First-principles data

compound, space group, method, result
monoclinic ScKTe2O8, "C2/c, monoclinic", DFT (r2SCAN), V_zz at the K nucleus -0.73 ×10²¹ V/m²; EFG asymmetry (K) 0.19; K quadrupolar coupling constant C_Q (absolute value) 1.06 MHz; highest ν_NQR(K) 0.532 MHz; V_zz at the Sc nucleus -1.86 ×10²¹ V/m²; EFG asymmetry (Sc) 0.11
orthorhombic InCaBaN, "Cmcm, orthorhombic", r2SCAN+rVV10, V_zz at the Ba nucleus 11.2 ×10²¹ V/m²; EFG asymmetry (Ba) 1; Ba quadrupolar coupling constant C_Q (absolute value) 63.9 MHz; highest ν_NQR(Ba) 36.8 MHz; V_zz at the Ca nucleus -3.84 ×10²¹ V/m²; EFG asymmetry (Ca) 0.83
tetragonal InRh2Ca, "P4/mmm, tetragonal", DFT (r2SCAN), V_zz at the In nucleus 5.54 ×10²¹ V/m²; EFG asymmetry (In) 0.00; In quadrupolar coupling constant C_Q (absolute value) 103 MHz; highest ν_NQR(In) 17.2 MHz
tetragonal WV2Si2, "P4/mbm, tetragonal", DFT (r2SCAN), V_zz at the Si nucleus -2.20 ×10²¹ V/m²; EFG asymmetry (Si) 0.00
monoclinic NiMoWP3, "C2/m, monoclinic", DFT (r2SCAN), V_zz at the W nucleus 16.7 ×10²¹ V/m²; EFG asymmetry (W) 0.20; V_zz at the Mo nucleus 5.64 ×10²¹ V/m²; EFG asymmetry (Mo) 0.93; Mo quadrupolar coupling constant C_Q (absolute value) 3.00 MHz; highest ν_NQR(Mo) 0.803 MHz
CoSb3(PO4)6, P1, r2SCAN+U, V_zz at the Co nucleus 21.3 ×10²¹ V/m²; EFG asymmetry (Co) 0.04; Co quadrupolar coupling constant C_Q (absolute value) 216 MHz; highest ν_NQR(Co) 46.3 MHz
tetragonal Al3Au4MgLa2, "P-4m2, tetragonal", DFT (r2SCAN), V_zz at the La nucleus 6.55 ×10²¹ V/m²; EFG asymmetry (La) 0.14; La quadrupolar coupling constant C_Q (absolute value) 32.6 MHz; highest ν_NQR(La) 6.98 MHz; V_zz at the Mg nucleus 0.63 ×10²¹ V/m²; EFG asymmetry (Mg) 0.00
Cu2MnCr3O8, R-3m, r2SCAN+U, V_zz at the Cu nucleus 12.9 ×10²¹ V/m²; EFG asymmetry (Cu) 0.00; Cu quadrupolar coupling constant C_Q (absolute value) 68.4 MHz; highest ν_NQR(Cu) 34.2 MHz; V_zz at the Mn nucleus -1.83 ×10²¹ V/m²; EFG asymmetry (Mn) 0.00
Cs2RbGe2Br7, C2/m, r2SCAN+rVV10, V_zz at the Cs nucleus -1.61 ×10²¹ V/m²; EFG asymmetry (Cs) 0.27; Cs quadrupolar coupling constant C_Q (absolute value) 0.133 MHz; highest ν_NQR(Cs) 0.028 MHz; V_zz at the Rb nucleus 0.57 ×10²¹ V/m²; EFG asymmetry (Rb) 0.27
orthorhombic SnCu2Hf2, "Cmmm, orthorhombic", DFT (r2SCAN), V_zz at the Hf nucleus -11.7 ×10²¹ V/m²; EFG asymmetry (Hf) 0.50; Hf quadrupolar coupling constant C_Q (absolute value) 950 MHz; highest ν_NQR(Hf) 198 MHz; V_zz at the Cu nucleus -4.53 ×10²¹ V/m²; EFG asymmetry (Cu) 0.72
tetragonal NbLaAsO, "P4/nmm, tetragonal", DFT (r2SCAN), V_zz at the La nucleus 2.85 ×10²¹ V/m²; EFG asymmetry (La) 0.00; La quadrupolar coupling constant C_Q (absolute value) 14.2 MHz; highest ν_NQR(La) 3.05 MHz; V_zz at the Nb nucleus 4.48 ×10²¹ V/m²; EFG asymmetry (Nb) 0.00
rhombohedral Ir3YRa4O12, "R-3m, rhombohedral", DFT (r2SCAN), V_zz at the Y nucleus 1.34 ×10²¹ V/m²; EFG asymmetry (Y) 0.00
MnP-type IrSi, -, DFT (r2SCAN), V_zz at the Si nucleus -3.33 ×10²¹ V/m²
monoclinic GaNaTeO5, "C2/c, monoclinic", DFT (r2SCAN), V_zz at the Na nucleus 1.75 ×10²¹ V/m²; EFG asymmetry (Na) 0.21; Na quadrupolar coupling constant C_Q (absolute value) 4.39 MHz; highest ν_NQR(Na) 2.21 MHz; V_zz at the Ga nucleus -2.60 ×10²¹ V/m²; EFG asymmetry (Ga) 0.64
EuB4O7, Pmn21, DFT (r2SCAN), V_zz at the Eu nucleus 6.40 ×10²¹ V/m²; EFG asymmetry (Eu) 0.83; Eu quadrupolar coupling constant C_Q (absolute value) 140 MHz; highest ν_NQR(Eu) 38.0 MHz
monoclinic TiGe2O6, "C2/c, monoclinic", DFT (r2SCAN), V_zz at the Ti nucleus -2.68 ×10²¹ V/m²; EFG asymmetry (Ti) 0.71; Ti quadrupolar coupling constant C_Q (absolute value) 16.0 MHz; highest ν_NQR(Ti) 3.24 MHz; V_zz at the Ge nucleus 3.01 ×10²¹ V/m²; EFG asymmetry (Ge) 0.49
FeYb2S4 thiospinel, -, DFT (r2SCAN), V_zz at the Fe nucleus 0.00 ×10²¹ V/m²; V_zz at the S nucleus 5.56 ×10²¹ V/m²; EFG asymmetry (S) 0.00; S quadrupolar coupling constant C_Q (absolute value) 9.34 MHz; highest ν_NQR(S) 4.67 MHz
rhombohedral Al7Ag2La3, "R-3m, rhombohedral", DFT (r2SCAN), V_zz at the Ag nucleus -4.25 ×10²¹ V/m²; EFG asymmetry (Ag) 0.00
Sr2CuAl, Amm2, DFT (r2SCAN), V_zz at the Cu nucleus -3.00 ×10²¹ V/m²; EFG asymmetry (Cu) 0.57; Cu quadrupolar coupling constant C_Q (absolute value) 16.0 MHz; highest ν_NQR(Cu) 8.40 MHz; V_zz at the Al nucleus -1.03 ×10²¹ V/m²; EFG asymmetry (Al) 0.86
Rb3CrF6, Fm-3m, r2SCAN+U, V_zz at the Cr nucleus 0.00 ×10²¹ V/m²; V_zz at the F nucleus 6.42 ×10²¹ V/m²; EFG asymmetry (F) 0.00
YInBr4, C2/m, r2SCAN+rVV10, V_zz at the Y nucleus -6.28 ×10²¹ V/m²; EFG asymmetry (Y) 0.57; V_zz at the In nucleus 3.69 ×10²¹ V/m²; EFG asymmetry (In) 0.96; In quadrupolar coupling constant C_Q (absolute value) 68.8 MHz; highest ν_NQR(In) 10.6 MHz
orthorhombic Ru3MoP2, "Pmc21, orthorhombic", DFT (r2SCAN), V_zz at the Mo nucleus -13.5 ×10²¹ V/m²; EFG asymmetry (Mo) 0.45; Mo quadrupolar coupling constant C_Q (absolute value) 7.17 MHz; highest ν_NQR(Mo) 2.07 MHz
tetragonal ZnCo5Mg2B2, "P4/mbm, tetragonal", DFT (r2SCAN), V_zz at the Mg nucleus -0.50 ×10²¹ V/m²; EFG asymmetry (Mg) 0.37; Mg quadrupolar coupling constant C_Q (absolute value) 2.39 MHz; highest ν_NQR(Mg) 0.698 MHz; V_zz at the Zn nucleus 0.89 ×10²¹ V/m²; EFG asymmetry (Zn) 0.23
cubic Ga5ZnO8, "F-43m, cubic", DFT (r2SCAN), V_zz at the Zn nucleus 0.00 ×10²¹ V/m²